Calculations on Ca1 Cu1 Ge1 in No. 187 with r2SCAN yield an unscreened Drude plasma energy of 5.24 eV, a minimum unscreened plasma energy over polarizations of 4.43 eV, a ħω of the lowest plasmon of 2.18 eV, an extent of the optically clear region above the plasmon energy of 0.20 eV and a solar absorptance αs (opaque) of 41 %.
With r2SCAN, we obtain for Au3 Rh1 Zn7 in No. 63 an unscreened Drude plasma energy of 5.81 eV, a minimum unscreened plasma energy over polarizations of 5.54 eV, a ħω of the lowest plasmon of 11.69 eV, a −Re(ε)/Im(ε) at a wavelength of 633 nm of 0.95, a solar absorptance αs (opaque) of 25 % and a visible light transmittance of a 10 nm film of 26 %.
Calculations on Dy1 Pt2 Si1 in No. 62 with r2SCAN yield an unscreened Drude plasma energy of 2.85 eV, a minimum unscreened plasma energy over polarizations of 2.34 eV, a ħω of the lowest plasmon of 18.34 eV, a solar absorptance αs (opaque) of 49 %, a visible light transmittance of a 10 nm film of 23 % and a spectral width of the indefinite-permittivity range of 0.00 eV.
Calculations on CaZrPt2 in P4/mmm with r2SCAN yield an unscreened Drude plasma energy of 5.13 eV, a minimum unscreened plasma energy over polarizations of 4.59 eV, a ħω of the lowest plasmon of 12.23 eV, a −Re(ε)/Im(ε) at a wavelength of 633 nm of 0.31, a solar absorptance αs (opaque) of 42 % and a visible light transmittance of a 10 nm film of 38 %.
With r2SCAN, we obtain for ScRu2Sn in P4/mmm an unscreened Drude plasma energy of 4.91 eV, a minimum unscreened plasma energy over polarizations of 4.73 eV, a ħω of the lowest plasmon of 15.23 eV, a solar absorptance αs (opaque) of 52 %, a visible light transmittance of a 10 nm film of 29 % and a spectral width of the indefinite-permittivity range of 0.00 eV.
With r²SCAN+rVV10, we obtain for Se1 Te3 in No. 65 an unscreened Drude plasma energy of 10.24 eV, a minimum unscreened plasma energy over polarizations of 10.05 eV, a ħω of the lowest plasmon of 5.75 eV, a −Re(ε)/Im(ε) at a wavelength of 633 nm of 8.4, a solar absorptance αs (opaque) of 4 % and a visible light transmittance of a 10 nm film of 26 %.
Calculations on Ga3 In8 Sn4 in No. 115 with r2SCAN yield an unscreened Drude plasma energy of 5.80 eV, a minimum unscreened plasma energy over polarizations of 5.65 eV, a ħω of the lowest plasmon of 12.00 eV, a −Re(ε)/Im(ε) at a wavelength of 633 nm of 1.9, a solar absorptance αs (opaque) of 12 % and a visible light transmittance of a 10 nm film of 12 %.
Calculations on Al1 Si1 Zr2 in No. 38 with r2SCAN yield an unscreened Drude plasma energy of 3.78 eV, a minimum unscreened plasma energy over polarizations of 3.17 eV, a ħω of the lowest plasmon of 16.86 eV, a solar absorptance αs (opaque) of 50 %, a visible light transmittance of a 10 nm film of 26 % and a spectral width of the indefinite-permittivity range of 0.00 eV.
With r2SCAN, we obtain for Y2Ni3Ru in R-3m an unscreened Drude plasma energy of 3.39 eV, a minimum unscreened plasma energy over polarizations of 3.30 eV, a ħω of the lowest plasmon of 11.38 eV, a −Re(ε)/Im(ε) at a wavelength of 633 nm of 0.20, a solar absorptance αs (opaque) of 37 % and a visible light transmittance of a 10 nm film of 21 %.
Calculations on H9 K1 Re1 Sr1 in No. 62 with r2SCAN yield an unscreened Drude plasma energy of 1.00 eV, a minimum unscreened plasma energy over polarizations of 0.63 eV, a ħω of the lowest plasmon of 0.51 eV, an extent of the optically clear region above the plasmon energy of 0.00 eV, a solar absorptance αs (opaque) of 80 % and a visible light transmittance of a 10 nm film of 73 %.
With r2SCAN, we obtain for Hf3 N4 Ti1 in No. 166 an unscreened Drude plasma energy of 7.06 eV, a minimum unscreened plasma energy over polarizations of 6.61 eV, a ħω of the lowest plasmon of 3.35 eV, an extent of the optically clear region above the plasmon energy of 0.00 eV, a −Re(ε)/Im(ε) at a wavelength of 633 nm of 5.6 and a solar absorptance αs (opaque) of 14 %.
With r2SCAN, we obtain for In1 Pd1 Rh1 Zn1 in No. 216 an unscreened Drude plasma energy of 5.91 eV, a ħω of the lowest plasmon of 12.39 eV, a −Re(ε)/Im(ε) at a wavelength of 633 nm of 0.28, a solar absorptance αs (opaque) of 40 %, a visible light transmittance of a 10 nm film of 37 % and an average interband dielectric loss factor ε″ over the 800–2500 nm band of 18.
Calculations on Cu8 S5 Se1 in No. 216 with r2SCAN yield an unscreened Drude plasma energy of 2.21 eV, a ħω of the lowest plasmon of 1.77 eV, an extent of the optically clear region above the plasmon energy of 0.25 eV, a solar absorptance αs (opaque) of 53 %, a visible light transmittance of a 10 nm film of 78 % and an average interband dielectric loss factor ε″ over the 800–2500 nm band of 27.
With r2SCAN, we obtain for Ca1 Ru1 Si2 in No. 11 an unscreened Drude plasma energy of 3.84 eV, a minimum unscreened plasma energy over polarizations of 2.91 eV, a ħω of the lowest plasmon of 17.04 eV, a solar absorptance αs (opaque) of 52 %, a visible light transmittance of a 10 nm film of 35 % and a spectral width of the indefinite-permittivity range of 0.00 eV.
Calculations on In1 Pd12 Zn3 in No. 123 with r2SCAN yield an unscreened Drude plasma energy of 4.98 eV, a minimum unscreened plasma energy over polarizations of 4.58 eV, a −Re(ε)/Im(ε) at a wavelength of 633 nm of 0.40, a solar absorptance αs (opaque) of 32 %, a visible light transmittance of a 10 nm film of 24 % and a spectral width of the indefinite-permittivity range of 0.00 eV.
With r2SCAN, we obtain for In1 Mg3 Pt1 in No. 12 an unscreened Drude plasma energy of 4.94 eV, a minimum unscreened plasma energy over polarizations of 4.22 eV, a ħω of the lowest plasmon of 11.71 eV, a −Re(ε)/Im(ε) at a wavelength of 633 nm of 0.51, a solar absorptance αs (opaque) of 32 % and a visible light transmittance of a 10 nm film of 22 %.
Calculations on BaIr4Ga6 in P-6m2 with r2SCAN yield an unscreened Drude plasma energy of 4.12 eV, a minimum unscreened plasma energy over polarizations of 3.12 eV, a ħω of the lowest plasmon of 14.49 eV, a −Re(ε)/Im(ε) at a wavelength of 633 nm of 0.38, a solar absorptance αs (opaque) of 35 % and a visible light transmittance of a 10 nm film of 23 %.
With r2SCAN, we obtain for Au2 Mg1 Sb1 in No. 123 an unscreened Drude plasma energy of 5.80 eV, a minimum unscreened plasma energy over polarizations of 3.55 eV, a ħω of the lowest plasmon of 10.37 eV, a solar absorptance αs (opaque) of 37 %, a visible light transmittance of a 10 nm film of 14 % and a spectral width of the indefinite-permittivity range of 0.05 eV.
Calculations on Ba3Ag4Al2 in C2/m with r2SCAN yield an unscreened Drude plasma energy of 2.64 eV, a minimum unscreened plasma energy over polarizations of 2.01 eV, a ħω of the lowest plasmon of 7.95 eV, a −Re(ε)/Im(ε) at a wavelength of 633 nm of 0.43, a solar absorptance αs (opaque) of 41 % and a visible light transmittance of a 10 nm film of 39 %.
Calculations on Li1 Mg1 Pd4 Sn2 in No. 166 with r2SCAN yield an unscreened Drude plasma energy of 7.23 eV, a minimum unscreened plasma energy over polarizations of 7.00 eV, a ħω of the lowest plasmon of 12.30 eV, a −Re(ε)/Im(ε) at a wavelength of 633 nm of 2.3, a solar absorptance αs (opaque) of 27 % and a visible light transmittance of a 10 nm film of 67 %.
Calculations on CuZnSb2 in P-3m1 with r2SCAN yield an unscreened Drude plasma energy of 8.03 eV, a minimum unscreened plasma energy over polarizations of 7.87 eV, a ħω of the lowest plasmon of 15.19 eV, a −Re(ε)/Im(ε) at a wavelength of 633 nm of 0.97, a solar absorptance αs (opaque) of 23 % and a visible light transmittance of a 10 nm film of 24 %.
Calculations on YRu2RhB2 in Cmmm with r2SCAN yield an unscreened Drude plasma energy of 4.33 eV, a minimum unscreened plasma energy over polarizations of 3.48 eV, a ħω of the lowest plasmon of 18.23 eV, a solar absorptance αs (opaque) of 44 %, a visible light transmittance of a 10 nm film of 31 % and a spectral width of the indefinite-permittivity range of 0.00 eV.
With r2SCAN, we obtain for Ag2Ga4Al3 in C2/m an unscreened Drude plasma energy of 6.70 eV, a minimum unscreened plasma energy over polarizations of 5.32 eV, a ħω of the lowest plasmon of 13.41 eV, a −Re(ε)/Im(ε) at a wavelength of 633 nm of 0.78, a solar absorptance αs (opaque) of 21 % and a visible light transmittance of a 10 nm film of 12 %.
Calculations on As4 La5 Te1 in No. 12 with r²SCAN+rVV10 yield an unscreened Drude plasma energy of 2.89 eV, a minimum unscreened plasma energy over polarizations of 2.73 eV, a ħω of the lowest plasmon of 0.92 eV, an extent of the optically clear region above the plasmon energy of 0.52 eV, a solar absorptance αs (opaque) of 67 % and a visible light transmittance of a 10 nm film of 46 %.